Computed values

HISS+SOC run on Hg4SSe2Te [I-42m] finished: cell volume = 462.7 Å³, number of formula units Z = 2
DFT-r2SCAN run on ordered Cs0.5Rb0.5InO2 [I-4] finished: cell volume (16 atoms) = 323.2 Å³, volume per atom = 20.20 Å³